DFT results

monoclinic Pd6AgZn [C2/m, no. 12]
functional: DFT (r2SCAN)
shear modulus of elasticity: 46.9 GPa
Young's modulus (Y): 129 GPa
Poisson's ratio: 0.37
density: 11.2 g/cc
K: 165 GPa
A^U: 1.3

Zr2Pd3Au4 [C2/m]
functional: DFT (r2SCAN)
shear modulus of elasticity: 52.8 GPa
Young's modulus (Y): 144 GPa
Poisson's ratio: 0.36
density: 13.9 g/cc
K: 169 GPa
A^U: 0.65